Calculated properties

| Crystal | Space group | System | Method | Surface electron affinity [eV] |
|---|---|---|---|---|
| Na2KBN2(100) | I4/mmm, tetragonal | outermost layer Na2KBN2, subsurface Na2KBN2, from the bulk band edges | r2SCAN | -0.07 |